First-principles data

1. Sc$_2$Sr$_3$O$_6$ (space group I4/mmm): r2SCAN (remark: without LO-TO splitting) highest-frequency Γ mode without LO–TO splitting 681 cm^-1
2. Nb$_2$TiSrO$_8$ (space group C2/m): r2SCAN (remark: without LO-TO splitting) highest-frequency Γ mode without LO–TO splitting 914 cm^-1